Computed values

W3MoS6Se2 (space group No. 8); PBE+D3(BJ); hole effective mass (harmonic mean over directions): 0.687 m0
CuAlW2O8 (space group No. 15); DFT-PBEsol; hole effective mass (harmonic mean over directions): 2.489 m0
w-boron nitride; DFT-PBE; hole effective mass (harmonic mean over directions): 0.695 m0
NaLiBa2Bi2 (space group No. 189); DFT-PBEsol; hole effective mass (harmonic mean over directions): 0.134 m0
TaIrO4 (space group No. 14); DFT (LDA) (remark: doubtful: the gap is so narrow that the bands may be inverted); hole effective mass (harmonic mean over directions): 0.989 m0
Sc2InN3 (space group I4/mmm), -0.75% biaxial strain in the (001) plane; r2SCAN+rVV10 (remark: doubtful); hole effective mass (harmonic mean over directions): 0.483 m0
B4 zinc oxide; DFT-PBE; hole effective mass (harmonic mean over directions): 0.457 m0; vs measured: hole mass = 0.59 m_e (wurtzite)
As2SSeBrCl (space group No. 6); PBE+D3(BJ) (remark: doubtful); hole effective mass (harmonic mean over directions): 2.011 m0
zinc-blende boron phosphide (space group No. 216), shear strain of +1.12% between the [110] and [001] directions; PBE+D4; hole effective mass (harmonic mean over directions): 0.281 m0; strain energy per atom: 0.874 meV/atom; shear stress τ: 2.189 GPa
TaNbO5 (space group P2/m); DFT (r2SCAN); hole effective mass (harmonic mean over directions): 1.727 m0
ordered CdS0.5Se0.5 (space group No. 115); GLLB-SC; hole effective mass (harmonic mean over directions): 0.306 m0
c-boron arsenide; optB88-vdW; hole effective mass (harmonic mean over directions): 0.239 m0
ordered CuI0.75Cl0.25 (space group No. 215); DFT-PBEsol; hole effective mass (harmonic mean over directions): 0.428 m0; Voigt–Reuss–Hill shear modulus: 15.47 GPa; E_VRH: 42.12 GPa; highest zone-center phonon frequency of the computed cell: 194.7 cm^-1; ΔE_mix vs. F-43m CuI and F-43m CuCl: 21.50 meV/atom; Poisson's ratio from the Hill-averaged bulk and shear moduli: 0.361
antifluorite rubidium selenide, external pressure of 2 GPa; DFT-PBEsol (remark: doubtful); hole effective mass (harmonic mean over directions): 2.042 m0
HAlO2 (space group Pmn21); DFT-PBEsol (remark: doubtful); hole effective mass (harmonic mean over directions): 0.903 m0
rutile tin dioxide, (001) biaxial strain, ε∥ = +3%, ε⊥ = 0; AM05; hole effective mass (harmonic mean over directions): 1.498 m0; strain energy per atom: 23.28 meV/atom; ⟨σ∥⟩ (tension positive): 9.361 GPa
silica (space group No. 15), +1.5% [001] uniaxial strain; DFT-PBE (remark: doubtful); hole effective mass (harmonic mean over directions): 2.071 m0
ordered AlP0.5Sb0.5 (space group No. 115), external pressure of 4 GPa; PBE+D3; hole effective mass (harmonic mean over directions): 0.253 m0
rock-salt strontium telluride (space group No. 225), -0.8% isotropic strain within the (001) plane; WC; hole effective mass (harmonic mean over directions): 0.324 m0; strain energy per atom: 1.679 meV/atom; ⟨σ∥⟩ (tension positive): -0.800 GPa
NaAgBr2 (space group No. 123); DFT-PBEsol; hole effective mass (harmonic mean over directions): 0.568 m0; Voigt–Reuss–Hill shear modulus: 12.12 GPa; E_VRH: 32.67 GPa; highest zone-center phonon frequency of the computed cell: 176.2 cm^-1; ΔE_mix vs. Fm-3m AgBr and Fm-3m NaBr: 6.789 meV/atom; Poisson's ratio from the Hill-averaged bulk and shear moduli: 0.348
HfSnC2 (space group No. 115); DFT-PBEsol; hole effective mass (harmonic mean over directions): 0.562 m0; Voigt–Reuss–Hill shear modulus: 48.56 GPa; E_VRH: 131.0 GPa; second-order elastic constant C11: 251.6 GPa; second-order elastic constant C12: 66.90 GPa
selenium (space group No. 152), +0.5% [0001] uniaxial strain; PBE+D3(BJ); hole effective mass (harmonic mean over directions): 0.235 m0; vs measured: unstrained Se (trigonal, P3121): hole mass = 1.4 m_e (density-of-states)
Rb12IClBr10 (space group No. 12), external pressure of 3 GPa; AM05 (remark: doubtful); hole effective mass (harmonic mean over directions): 1.103 m0
WTeMo2O12 (space group No. 75), -2.25% isotropic strain within the (100) plane; DFT (r2SCAN) (remark: doubtful); hole effective mass (harmonic mean over directions): 1.763 m0